Computed values

crystal	space group	theory	result
rutile tin dioxide	No. 136	DFT (PBEsol)	volume of the conventional unit cell 73.28 Å³; number of atoms in the cell 6
PdPt3In4	Im-3m	HSE06 hybrid DFT	volume of the conventional unit cell (16 atoms) 281.7 Å³
Cd<sub>2</sub>SeTe	No. 31	PET-MAD-S 1.6+D3(BJ) (machine-learned potential)	volume of the conventional unit cell 250.7 Å³; number of formula units Z 2; volume per atom 31.34 Å³
Ge<sub>2</sub>O<sub>8</sub>RuTi	No. 44	DFT (PBEsol)	volume of the conventional unit cell (24 atoms) 243.2 Å³
Al<sub>2</sub>BaHfO<sub>6</sub>	No. 148	DFT (PBEsol)	volume of the conventional unit cell (hexagonal axes) 424.5 Å³; number of formula units Z 3
CdI<sub>4</sub>Mg	No. 11	PET-MAD-S 1.6+D3(BJ) (machine-learned potential)	volume of the conventional unit cell (12 atoms) 481.9 Å³
K2ReH9	P-62m	DFT (PBEsol)	volume of the conventional unit cell 423.7 Å³; number of atoms in the cell 36
LiNaS	No. 129	r2SCAN meta-GGA	volume of the conventional unit cell (6 atoms) 104.2 Å³
N<sub>2</sub>ScZr	No. 123	DFT (PBEsol)	volume of the conventional unit cell (4 atoms) 45.90 Å³
LaGaAsBi	C2221	DFT (PBEsol)	volume of the conventional unit cell 412.7 Å³; number of formula units Z 4
RbK5P2	P3m1	DFT (PBEsol)	volume of the conventional unit cell (8 atoms) 279.8 Å³
Ir<sub>2</sub>Pt<sub>3</sub>RhTi<sub>2</sub>	No. 69	HSE06 hybrid DFT	volume of the conventional unit cell 459.4 Å³; number of formula units Z 4; volume per atom 14.36 Å³
gallium dibromide	No. 12	HSE06+D3(BJ)	volume of the conventional unit cell (12 atoms) 374.3 Å³
Sc2Si2Se7	C2/m	r2SCAN+rVV10	volume of the conventional unit cell 566.7 Å³; number of atoms in the cell 22; volume per atom 25.76 Å³
In<sub>4</sub>N<sub>5</sub>Y	No. 119	PET-MAD-S 1.6 (machine-learned potential)	volume of the conventional unit cell 322.9 Å³; number of atoms in the cell 20
Nb<sub>2</sub>Ru	No. 69	r2SCAN meta-GGA	volume of the conventional unit cell (12 atoms) 198.4 Å³